{"compound": "AgF6Sn", "space_group": "P-1", "method": "LDA", "remark": "doubtful", "unit cell volume (8 atoms) [Å³]": 104.4}
{"compound": "C4Mo2SiV", "space_group": "P3m1", "method": "r2SCAN+SOC", "unit cell volume (8 atoms) [Å³]": 94.78}
{"compound": "CaGe2Hf", "space_group": "Pnma", "method": "r²SCAN", "unit cell volume (32 atoms) [Å³]": 748.8, "volume per atom [Å³]": 23.40}
{"compound": "MgZrN2", "space_group": "R-3m", "method": "r²SCAN", "unit cell volume (hexagonal axes, Z = 3) [Å³]": 137.6}